Cs7Fe2O8 in P21/c; r2SCAN+U shifted to the HSE06 gap; computed excess of the optical onset over the energy gap 0.01 eV; direct absorption edge (α = 10 μm⁻¹) 2.30 eV; linear absorption coefficient (direct transitions, 589 nm) 0.21 per μm; theoretical maximum power conversion efficiency of a 0.5 μm thick solar cell from direct absorption 24.6 %
NaPtAtO6 in P312; r2SCAN shifted to the HSE06 gap; computed excess of the optical onset over the energy gap 0.37 eV; direct absorption edge (α = 10 μm⁻¹) 2.25 eV; linear absorption coefficient (direct transitions, 589 nm) 0.00 per μm; theoretical maximum power conversion efficiency of a 0.5 μm thick solar cell from direct absorption 14.5 %
Ag4NiF6 in P4/mnc; r2SCAN+U shifted to the HSE06 gap; computed excess of the optical onset over the energy gap 0.91 eV; direct absorption edge (α = 10 μm⁻¹) 4.89 eV; linear absorption coefficient (direct transitions, 589 nm) 0.00 per μm; theoretical maximum power conversion efficiency of a 0.5 μm thick solar cell from direct absorption 1.7 %
Sn2OClF in Cmme; r2SCAN shifted to the HSE06 gap; computed excess of the optical onset over the energy gap 0.06 eV; direct absorption edge (α = 10 μm⁻¹) 3.88 eV; linear absorption coefficient (direct transitions, 589 nm) 0.00 per μm; theoretical maximum power conversion efficiency of a 0.5 μm thick solar cell from direct absorption 7.4 %
BaMo(AsO4)2 in P-3; r2SCAN+U shifted to the HSE06 gap; computed excess of the optical onset over the energy gap 0.10 eV; direct absorption edge (α = 10 μm⁻¹) 4.07 eV; linear absorption coefficient (direct transitions, 589 nm) 0.00 per μm; theoretical maximum power conversion efficiency of a 0.5 μm thick solar cell from direct absorption 4.6 %
Cu2PtBr5 in P1; r2SCAN+rVV10 shifted to the HSE06 gap; computed excess of the optical onset over the energy gap 0.11 eV; direct absorption edge (α = 10 μm⁻¹) 0.96 eV; theoretical maximum power conversion efficiency of a 0.5 μm thick solar cell from direct absorption 26.1 %
Hf2ZrS6 in C2/m; r2SCAN+rVV10 shifted to the HSE06 gap; computed excess of the optical onset over the energy gap 0.95 eV; direct absorption edge (α = 10 μm⁻¹) 2.80 eV; linear absorption coefficient (direct transitions, 589 nm) 0.23 per μm; theoretical maximum power conversion efficiency of a 0.5 μm thick solar cell from direct absorption 10.3 %
CuIBr3 in P-1; r2SCAN+rVV10 shifted to the HSE06 gap; computed excess of the optical onset over the energy gap 0.23 eV; direct absorption edge (α = 10 μm⁻¹) 1.69 eV; theoretical maximum power conversion efficiency of a 0.5 μm thick solar cell from direct absorption 26.2 %
Rb2Pb2TeO6 in C2/m; r2SCAN shifted to the HSE06 gap; computed excess of the optical onset over the energy gap 1.10 eV; direct absorption edge (α = 10 μm⁻¹) 3.92 eV; linear absorption coefficient (direct transitions, 589 nm) 0.00 per μm; theoretical maximum power conversion efficiency of a 0.5 μm thick solar cell from direct absorption 0.6 %
Ho2LuN3 in P-3m1; r2SCAN shifted to the HSE06 gap (remark: 4f levels left out); computed excess of the optical onset over the energy gap 0.55 eV; direct absorption edge (α = 10 μm⁻¹) 1.51 eV; linear absorption coefficient (direct transitions, 589 nm) 21 per μm; theoretical maximum power conversion efficiency of a 0.5 μm thick solar cell from direct absorption 16.8 %
Ba4PSe2Br in P2/m; r2SCAN+rVV10 shifted to the HSE06 gap; computed excess of the optical onset over the energy gap 0.18 eV; direct absorption edge (α = 10 μm⁻¹) 2.55 eV; linear absorption coefficient (direct transitions, 589 nm) 7.3 per μm; theoretical maximum power conversion efficiency of a 0.5 μm thick solar cell from direct absorption 28.4 %
NaMgNiAtO6 in P312; r2SCAN+U shifted to the HSE06 gap; computed excess of the optical onset over the energy gap 0.50 eV; direct absorption edge (α = 10 μm⁻¹) 2.92 eV; linear absorption coefficient (direct transitions, 589 nm) 0.00 per μm; theoretical maximum power conversion efficiency of a 0.5 μm thick solar cell from direct absorption 7.3 %